First-principles data

Formula	Symmetry	Theory	Cell volume V [Å³]	Number of atoms in the cell
MoO2(SeO3)	P-1	r2SCAN+rVV10	201.3	14